Within DFT (PBE), PrMn10Si2 (space group P4/nmm) is found to have a cell volume (26 atoms) of 340.6 Å³.
Within r2SCAN meta-GGA, A15 triniobium aluminide (space group Pm-3n) is found to have a cell volume of 139.4 Å³, a number of formula units Z of 2 and a volume per atom of 17.42 Å³.
Within SevenNet-0 (machine-learned potential), AlBIn3P5 (space group Cm) is found to have a cell volume (Z = 2) of 430.8 Å³.
Cu6InO8 (space group Fm-3m) was studied in r2SCAN meta-GGA, where its cell volume (60 atoms) equals 764.4 Å³.
Ge4NiRu (space group R-3m) was studied in DFT (PBEsol), where its cell volume (hexagonal axes, 18 atoms) equals 286.6 Å³.
Cd3GaIn2S3Sb3 (space group Cm) was studied in r2SCAN meta-GGA, where its cell volume equals 703.1 Å³, its number of atoms in the cell equals 24 and its volume per atom equals 29.30 Å³.
Within PET-MAD-S 1.6 (machine-learned potential), ReSTe (space group F-43m) is found to have a cell volume of 1023 Å³ and a number of atoms in the cell of 48.
Within DFT (PBE), Pt2Ni2GeSi3 (space group Pm) is found to have a cell volume of 113.4 Å³ and a number of formula units Z of 1.
Within DFT-LDA, Na2ZnSnS4 (space group I-42m) is found to have a cell volume (Z = 2) of 375.8 Å³.
Within DFT (PBE), Mg2S3Zn (space group Immm) is found to have a cell volume of 209.4 Å³, a number of formula units Z of 2 and a volume per atom of 17.45 Å³.
Co4Ge2LaSc3Si2 (space group I4mm) was studied in DFT (PBEsol), where its cell volume (24 atoms) equals 389.6 Å³.
Within r2SCAN meta-GGA, AgAlTe2 (space group P-421m) is found to have a cell volume (8 atoms) of 208.4 Å³.
FN2Tl (space group Cm) was studied in r2SCAN+rVV10, where its cell volume equals 175.8 Å³ and its number of formula units Z equals 2.
Within MACE-MPA-0 (machine-learned potential), chalcopyrite zinc germanium phosphide is found to have a cell volume (Z = 4) of 329.2 Å³.
BaS2 (space group C2/c) was studied in r2SCAN+rVV10, where its cell volume equals 350.4 Å³ and its number of formula units Z equals 4.
Within r2SCAN+rVV10, niobium trisulfide-HP (space group P21/m) is found to have a cell volume of 452.6 Å³ and a number of atoms in the cell of 24.
InB3N4 (space group Pm) was studied in PET-MAD-S 1.6 (machine-learned potential), where its cell volume equals 69.32 Å³, its number of atoms in the cell equals 8 and its volume per atom equals 8.665 Å³.
tetragonal cesium superoxide was studied in PBE0, where its cell volume equals 146.6 Å³ and its number of formula units Z equals 2.
Cu3Pt (space group Fm-3m) was studied in DFT (PBE), where its cell volume equals 209.2 Å³ and its number of atoms in the cell equals 16.
strontium titanate (space group Imma) was studied in rev-vdW-DF2, where its cell volume (Z = 4) equals 242.0 Å³.
Within TM, Ta2WMo5 (space group Fmmm) is found to have a cell volume (32 atoms) of 515.7 Å³.
Ac2NaO2 (space group I4/mmm) was studied in r2SCAN+rVV10, where its cell volume equals 315.6 Å³ and its number of atoms in the cell equals 10.
Within DFT (PBEsol), monoclinic copper germanium sulfide is found to have a cell volume (24 atoms) of 434.2 Å³ and a volume per atom of 18.09 Å³.
Within r2SCAN meta-GGA, InNZr (space group P4/nmm) is found to have a cell volume (Z = 2) of 110.9 Å³.
Within r2SCAN meta-GGA, RbBiO2 (space group C2/c) is found to have a cell volume of 341.8 Å³, a number of formula units Z of 4 and a volume per atom of 21.36 Å³.
ordered Sr0.5Ca0.5Br2 (space group R-3m) was studied in rev-vdW-DF2, where its cell volume (hexagonal axes, 18 atoms) equals 576.9 Å³ and its volume per atom equals 32.05 Å³.
Mo3Te4 (space group R-3) was studied in HISS, where its cell volume (hexagonal axes, Z = 6) equals 1078 Å³.
AsNbS4 (space group I-4) was studied in PBE+D3(BJ), where its cell volume (12 atoms) equals 298.3 Å³ and its volume per atom equals 24.86 Å³.
K2LaIO6 (space group Fm-3m) was studied in r2SCAN+rVV10, where its cell volume (Z = 4) equals 607.2 Å³ and its volume per atom equals 15.18 Å³.
CuGaZr6 (space group Pm-3) was studied in rSCAN, where its cell volume (Z = 1) equals 161.8 Å³.
Within r2SCAN+rVV10, CsCl-type RhIn (space group Pm-3m) is found to have a cell volume (Z = 1) of 32.81 Å³.
As2GaPSb2 (space group I-4m2) was studied in r2SCAN meta-GGA, where its cell volume (12 atoms) equals 329.8 Å³.